formula & symmetry & theory & total magnetic moment per atom [Bohr magnetons per atom] \\
\hline
Na2PtHg & Fm-3m & r2SCAN & 0.0 \\